When As4Ba3GeMg in C2 is calculated with HSEsol, the cell volume (36 atoms) is 1085 Å³. We ran DFT-r2SCAN on Co3LuO6 in P2_12_12_1 and found that its cell volume V is 750.4 Å³ and its number of formula units Z is 8. We ran DFT-r2SCAN on C2MoSc in R-3m and found that its volume of the unit cell (hexagonal axes, 12 atoms) is 133.1 Å³. We ran DFT-r2SCAN on F7GaNaSc in C2 and found that its unit cell volume is 505.2 Å³ and its number of formula units Z is 4. When BiCl6Ga in R-3 is calculated with DFT-HSE06, the cell volume V (hexagonal axes) is 613.1 Å³ and the number of atoms in the cell is 24. We ran DFT-PBEsol on InYTeSe in Ima2 and found that its conventional cell volume is 431.5 Å³ and its number of formula units Z is 4. When FH4Li5 in C2/m is calculated with PET-MAD-S 1.6 (machine-learned potential), the cell volume V is 160.6 Å³, the number of formula units Z is 2 and the volume per atom is 8.031 Å³. We ran rigid-ion Morse (force field) on MgO2Zn in C2/m and found that its unit-cell volume (16 atoms) is 148.6 Å³. We ran PET-OMAD-S (machine-learned potential) on Pb2SrTe3 in P-3m1 and found that its unit cell volume (Z = 1) is 207.2 Å³ and its volume per atom is 34.54 Å³. When Ba2MnO5Ti in Ima2 is calculated with r2SCAN+U, the unit cell volume (Z = 4) is 528.8 Å³. When BaCa in Cmmm is calculated with DFT-r2SCAN, the unit cell volume is 211.6 Å³, the number of atoms in the cell is 4 and the volume per atom is 52.90 Å³. We ran DFT-r2SCAN on AcK2O4Sr in P2/m and found that its unit cell volume (Z = 1) is 153.5 Å³ and its volume per atom is 19.19 Å³.